Computed values

MgMnRu2C (magnesium manganese ruthenium carbide) in P4/mmm, no. 123 by r2SCAN+SOC => local orbital moment on Mn for spin quantisation along the a axis 0.039 μB
Pd2PtC2 (palladium platinum carbide) in C2, no. 5, biaxial ε∥ = -3%, (010) plane by DFT (r2SCAN) => a-axis length 9.619 Å, cell parameter along the b axis 5.908 Å, c 5.031 Å, ρ_calc 11.64 g/cm3, mean distance to the closest neighbouring atom 2.028 Å, shortest Pd nearest-neighbour distance 2.004 Å